| Formula | Symmetry | Functional | Result |
|---|---|---|---|
| SnCdSe2 | R-3m, #166 | DFT-r2SCAN | total spin moment 0.00 μB per formula unit |
| thallium calcium bromide (TlCaBr3) | Cmcm, #63 | DFT-r2SCAN | net magnetic moment 0.00 μB per formula unit |